Computed values

With SevenNet-l3i5 (machine-learned potential), we obtain for BiO2 in C2/c a volume of the unit cell (24 atoms) of 356.6 Å³.
Calculations on TiAgAl2 in P-6m2 with DFT (LDA) yield a volume of the conventional unit cell of 62.47 Å³, a number of atoms in the cell of 4 and a volume per atom of 15.62 Å³.
With DFT (r2SCAN), we obtain for LaYNi2Ge4 in Amm2 a volume of the conventional unit cell of 295.4 Å³ and a number of formula units Z of 2.
With PET-OMat-S (machine-learned potential), we obtain for ThTeF2 in Pmmn a unit cell volume (Z = 2) of 158.1 Å³.
With DFT (r2SCAN), we obtain for MgAlO(PO4) in P21/c a cell volume (Z = 4) of 396.8 Å³.
Calculations on YbCo2Ge2 in I4/mmm with DFT (r2SCAN) yield a cell volume V of 155.4 Å³, a number of formula units Z of 2 and a volume per atom of 15.54 Å³.
With PET-OMAD-S (machine-learned potential), we obtain for zinc-blende SiSn a unit cell volume of 215.3 Å³, a number of formula units Z of 4 and a volume per atom of 26.91 Å³.
Calculations on Cu2ZnSiS4 in Cmcm with DFT (r2SCAN) yield a cell volume of 604.5 Å³ and a number of atoms in the cell of 32.